Calculations on CaMnAmTiO6 (Pc) with r²SCAN+U yield a magnitude of the Mn spin magnetic moment with spin-orbit coupling of 3.26 μ_B, a magnitude of the Am spin magnetic moment with spin-orbit coupling of 5.18 μ_B and a net spin moment with SOC of 1.82 μB per formula unit.
Calculations on the (110) surface of BaPtSi (P213) with DFT (r2SCAN) yield a surface energy γ of 0.91 J/m².